## intermetallic Ba₄SrCa₂ [R3̄m]
r²SCAN results
electron population outside the atomic regions per formula unit: 0.14

## Sr3Ca2P3 [P63/mcm]
r2SCAN+rVV10 results
electron population outside the atomic regions per formula unit: 0.39

## intermetallic Ca₅La [P6̄2m]
r²SCAN results
electron population outside the atomic regions per formula unit: 0.15

## lanthanum silver carbide La₆Ag₂C [P2₁/c]
r²SCAN results
electron population outside the atomic regions per formula unit: 0.16